{"formula": "AlGaMnSe4", "sg": "I-4, tetragonal", "case": "calculated at 600 K", "xc": "r²SCAN+rVV10", "lattice contribution to the thermal conductivity parallel to a [W/m·K]": 2.6, "lattice thermal conductivity κl in the b direction [W/m·K]": 2.6, "κL,c [W/m·K]": 3.5}
{"formula": "AlAuSr", "sg": "P213, cubic", "xc": "r²SCAN", "mean Bader charge on strontium atoms [e]": 1.39, "mean Bader charge on gold atoms [e]": -2.66, "mean Bader charge on aluminum atoms [e]": 1.27}
{"formula": "Ga5CuSc6", "sg": "Cmmm, orthorhombic", "xc": "r²SCAN", "worst-axis ρ0λ [×10⁻¹⁶ Ω m²]": 24.5}
{"formula": "Y3GdO6", "sg": "C2, monoclinic", "xc": "r²SCAN and HSE06", "remark": "signs depend on the cell's orientation", "e34 [C/m2]": 0.02, "e36 [C/m2]": 0.00}
{"formula": "GdRh2B2C", "sg": "I4/mmm", "xc": "r²SCAN", "nearest-neighbour bond length d(B–C) [Å]": 1.50, "nearest-neighbour bond length d(Rh–B) [Å]": 2.18, "nearest-neighbour bond length d(Gd–C) [Å]": 2.68}
{"formula": "Sr3AsBr3", "sg": "Pm-3m, cubic", "xc": "PET-OMAD-S+D3(BJ) (machine-learned potential)", "remark": "without LO-TO splitting", "highest phonon wavenumber at q = 0 (without LO–TO splitting) [cm⁻¹]": 163}
{"formula": "Nb2SrBa3O9", "sg": "P-3m1, trigonal", "xc": "r²SCAN", "principal component of the electric field gradient at the strontium site [×10²¹ V/m²]": -8.93, "Sr-site field-gradient asymmetry parameter": 0.00, "Sr quadrupolar coupling magnitude [MHz]": 65.8, "highest NQR transition frequency for Sr [MHz]": 11.0, "principal component of the electric field gradient at the niobium site [×10²¹ V/m²]": 2.89, "Nb-site field-gradient asymmetry parameter": 0.00}
{"formula": "RbSH", "sg": "P21/m", "xc": "r²SCAN+rVV10", "compression modulus [GPa]": 15}